DFT results

r2SCAN, harmonic gives RbTaF6 in Fm-3m, #225 an upper bound over lower bound of the lowest forbidden phonon frequency range (DFT-r2SCAN, 1 if there is none) of 1.61, a zero-point energy EZP from r2SCAN phonons of 45.6 meV/atom and a vibrational contribution to the entropy at 298 K using the r²SCAN functional of 297.6 J/(mol K).